DFT results

AgI (silver(I) iodide) (Cm) by r2SCAN with spin-orbit coupling => overall proportion of CBM spin polarization along one axis from r2SCAN 56 %, ΔE_valley (VBM, r2SCAN) 0.000 meV